First-principles data

Task: estimate the r²SCAN result for Au2 B2 C1 La1 [#139].
Answer: unit cell volume 175.1 Å³ and number of atoms in the cell 12

Task: estimate the GGA-PBEsol result for Cu1 Ga4 [#229].
Answer: unit cell volume (Z = 2) 177.1 Å³

Task: estimate the r²SCAN result for B2 Mn1 Mo2 [#127].
Answer: unit cell volume (Z = 2) 106.7 Å³

Task: estimate the r²SCAN result for F1 O3 Pt1 Rh1 [#6].
Answer: unit cell volume 65.64 Å³ and number of atoms in the cell 6

Task: estimate the PET-OMat-S (machine-learned potential) result for Er1 O4 V1 [#119].
Answer: unit cell volume (Z = 2) 162.7 Å³

Q: What does r²SCAN+D3(BJ) give for C1 N2 Zr3 [#164]?
A: The unit cell volume is 73.71 Å³, the number of atoms in the cell is 6 and the volume per atom is 12.29 Å³.

Task: estimate the MACE-MPA-0 (machine-learned potential) result for Mn3 Nb2 Ti1 [#123].
Answer: unit cell volume 84.46 Å³ and number of atoms in the cell 6

Q: What does revPBE give for Cd1 Pb1 S2 [#160]?
A: The unit cell volume (hexagonal axes, Z = 3) is 381.2 Å³.